Formula & Space group & Method & Mean distance from the Hf site to its 4 nearest neighbours [Å] \\
\hline
LHO & C2/m & r²SCAN & 1.977 \\